Computed values

According to r²SCAN+rVV10, K$_3$TaSe$_2$S$_2$ [Fmm2, orthorhombic] has a total magnetic moment of 0.00 μB/formula unit.

At the WC level, K2MoCl6 [Fm-3m] (remark: other calculations of this phase find no net moment) shows a total magnetic moment per formula unit of 2.00 μB.

At the r2SCAN meta-GGA level, Cr$_2$Mn$_3$Ga [P-3m1, trigonal] shows a total spin moment of 4.68 μB/formula unit.

At the MS-B86bl level, BaNdMn$_2$O$_5$ [P4/mmm, tetragonal] (remark: other calculations of this phase find no net moment) shows a magnetic moment of 11.31 μB per formula unit.

According to optB88-vdW, C$_{10}$H$_6$Br$_2$CuI$_4$N$_2$ [P-1, triclinic] (remark: doubtful: the run may have ended in a false, metastable or unconverged electronic or spin state) has a magnetic moment per formula unit of 0.00 μB.

At the r2SCAN meta-GGA level, AcScHfO$_5$ [Pbam, orthorhombic] shows a net moment per formula unit of 0.00 μB.

At the r2SCAN meta-GGA level, NbTe$_2$Br$_6$ [P-1, triclinic] shows a total magnetic moment of 0.00 μB/formula unit.

According to r²SCAN+U, triclinic Sr6YMn(BO3)6 [#2] has a total spin moment per formula unit of 4.00 μB.

According to DFT-LDA, C4H12I2CuN20 [P4nc] (remark: another spin order may be lower) has a total spin moment of 1.00 μB/formula unit.

According to r2SCAN meta-GGA, α-eucryptite (LiAlSiO$_4$) has a magnetic moment of 0.00 μB per formula unit.

According to r2SCAN meta-GGA, BaZnAsF [P4/nmm, tetragonal] has a net magnetic moment of 0.00 μB per formula unit.

At the r²SCAN+U+rVV10 level, Cd$_2$FeI$_6$ [C2/m, monoclinic] shows a total magnetic moment per formula unit of 0.00 μB.

At the r2SCAN meta-GGA level, Ni3Sn [Pmmn] shows a total magnetic moment of 0.00 μB/formula unit.

According to HSE06 hybrid DFT, UAl3 [Pm-3m] (remark: in its own antiferromagnetic order) has a net magnetic moment of 0.00 μB per formula unit.

According to PBEsol+SOC, HfVS$_2$Se$_2$ [C2/m, monoclinic] (remark: another spin order may be lower) has a net magnetic moment of 1.04 μB/formula unit.

At the r2SCAN meta-GGA level, W$_2$MnB$_2$ [P4/mbm, tetragonal] shows a magnetic moment per formula unit of 0.00 μB.

At the r²SCAN+D4 level, CN$_2$S$_2$Cl$_2$ [C2/m, monoclinic] shows a total spin moment of 0.00 μB per formula unit.

According to vdW-DF-cx, V$_2$CAs MAX phase has a total spin moment per formula unit of 0.00 μB.

According to r²SCAN+rVV10, LiInSb$_2$ [Pca2$_1$, orthorhombic] has a total spin moment per formula unit of 0.00 μB.

According to r²SCAN+rVV10, Ca$_2$GeSiN$_4$ [I-4, tetragonal] has a magnetic moment of 0.00 μB/formula unit.

At the r2SCAN meta-GGA level, Hf$_2$N (dihafnium nitride) [R-3m, rhombohedral] shows a total spin moment of 0.00 μB per formula unit.

At the HSE06+D3(BJ) level, monoclinic Mo4ReS9Te [Cm] (remark: another spin order may be lower) shows a total spin moment of 0.85 μB/formula unit.

At the r²SCAN+rVV10 level, AlTe2Br4 [I4/mmm] shows a total spin moment of 0.00 μB/formula unit.

At the r²SCAN+rVV10 level, 3R-niobium diselenide [R3m, rhombohedral] (remark: the magnetic order is undecided) shows a total spin moment per formula unit of 0.89 μB.